{"compound": "LaCeTiAlO6", "space_group": "R3", "method": "PBEsol", "volume of the conventional unit cell (hexagonal axes, Z = 3) [Å³]": 340.2}